DFT results

Within PBEsol, Ga2B2N2SbAs (Cm) is found to have a conventional cell volume of 220.4 Å³, a number of atoms in the cell of 16 and a volume per atom of 13.78 Å³. Within PET-OMat-S (machine-learned potential), Cu6In2SnSb (Pmm2) is found to have a conventional cell volume (Z = 1) of 177.2 Å³ and a volume per atom of 17.72 Å³.